When Fr₂CsScCl₆ (space group P2₁/c, No. 14) is calculated with r2SCAN+rVV10, the unit cell volume (20 atoms) is 719.6 Å³.